Simulation summary

Formula & Space group & experimental value & Theory & Result \\
\hline
Na2MgSiO4 & Pna21 & Na2MgSiO4 (isometric): refractive index = 1.523 (at 589 nm) & r2SCAN shifted to the HSE06 gap & n(0) 1.53; optical dielectric constant 2.35; RI at 589 nm 1.55; Δn (long-wavelength limit) 0.007; birefringence value (Δn) at λ = 589 nm 0.007; Abbe no. 59 \\
K$_{3}$V$_{2}$Cl$_{7}$ & I4/mmm & - & r2SCAN+U+rVV10 & ΔE$_{hull}$ 29 meV per atom; mass per unit volume 2.54 g/cm³ \\